[DFT-HSE06] Co3Rh2NiAl6 in Immm: volume of the conventional unit cell (24 atoms) = 286.9 Å³, volume per atom = 11.96 Å³
[PET-OMat-S (machine-learned potential)] intermetallic Mn2Ni2Al7 in C2/m: volume of the conventional unit cell (22 atoms) = 300.4 Å³
[PBE+D3(BJ)] BiVAs2Cl2 in Pm: cell volume V (Z = 1) = 142.2 Å³
[DFT-r2SCAN] rubidium bismuth fluoride RbBiF4 in I41md: unit cell volume (Z = 4) = 442.8 Å³, volume per atom = 18.45 Å³
[DFT-r2SCAN] nickel rhodium indium germanide Ni5RhIn3Ge3 in Pmm2: unit cell volume (12 atoms) = 192.5 Å³
[DFT-r2SCAN] V3C2As2 in P63/mmc: unit cell volume = 170.0 Å³, number of atoms in the cell = 14
[DFT-r2SCAN] Cs2PtClF5 in I4mm: unit-cell volume = 397.1 Å³, number of atoms in the cell = 18
[MACE-MPA-0 (machine-learned potential)] La6CN2 in P-1 (remark: doubtful): unit-cell volume = 239.2 Å³, number of formula units Z = 1, volume per atom = 26.57 Å³
[DFT-r2SCAN] Si36B2C33O in P31m: cell volume (72 atoms) = 753.8 Å³, volume per atom = 10.47 Å³
[BEEF-vdW] WMo3C4 in P-6m2: cell volume = 83.77 Å³, number of atoms in the cell = 8
[DFT-PBE] AlB2-type zirconium boride in P6/mmm: unit cell volume (3 atoms) = 30.84 Å³
[PET-OMat-S (machine-learned potential)] TiAgGa in Amm2: cell volume V = 100.4 Å³, number of atoms in the cell = 6
[DFT-r2SCAN] intermetallic Y4AgIn in P4/mmm: cell volume V (6 atoms) = 169.5 Å³
[DFT-PBE] intermetallic Co2Ag2Al3 in Cm: conventional cell volume = 206.7 Å³, number of formula units Z = 2
[DFT-HSE06] intermetallic Pd2CuZn5 in I4/mmm: unit cell volume (16 atoms) = 224.2 Å³, volume per atom = 14.01 Å³
[DFT-PBEsol] cesium sodium lithium selenide Cs4Na3LiSe4 in I-42m: unit cell volume = 755.8 Å³, number of formula units Z = 2